zinc-blende Si₀.₅Ge₀.₅, +1% uniaxial strain along [001] by r²SCAN -> directionally averaged hole effective mass (harmonic mean) 0.162 m₀, ΔE vs. the undeformed cell 0.759 meV atom⁻¹, σ (uniaxial, tension positive) 1.222 GPa
Sr₂MnPbTe₄ (P2/m) by r²SCAN (remark: without LO-TO splitting) -> highest-frequency Γ mode without LO–TO splitting 145 cm-1
Pr₉Ga₄ (I4/m) by r²SCAN -> zz component of the Ga electric-field-gradient tensor in its principal axis system 2.14 ×10²¹ V/m², electric field gradient asymmetry η at the gallium nucleus 0.15, magnitude of e²qQ/h at the Ga site 8.85 MHz, highest Ga NQR frequency 4.44 MHz
MgRhIr₂ (Imma) by r²SCAN -> zz component of the Mg electric-field-gradient tensor in its principal axis system 1.42 ×10²¹ V/m², electric field gradient asymmetry η at the magnesium nucleus 0.20, magnitude of e²qQ/h at the Mg site 6.83 MHz, highest Mg NQR frequency 2.03 MHz, zz component of the Rh electric-field-gradient tensor in its principal axis system 1.67 ×10²¹ V/m²
ordered In₀.₄Ga₀.₄Al₀.₂As₀.₄Sb₀.₆ (Cm) by r²SCAN -> ΔHf -0.30 eV per atom
HfSnO4 (Pm) by PBEsol (remark: doubtful: the cells may differ in a second way, such as a distortion that only some of them made, so their differences needn't come from the stated change) -> me* 0.31 m₀
KBaHfNbO6 (F-43m) by G0W0@r2SCAN, before the exciton -> calculated Eg (G0W0, no excitonic correction) 4.22 eV
NaLuRuH6 (F-43m) by AM05 -> volume per atom 8.9 Å3/atom